DFT results

Crystal & Space group & Method & Result \\
\hline
HfPbSe3 & Amm2 & r2SCAN meta-GGA & cell volume per atom 29 Å³/atom \\
Pt8Rh2Cr & C2/m & r²SCAN with spin–orbit coupling & orbital moment μL of Cr for b-axis magnetisation 0.133 μ_B \\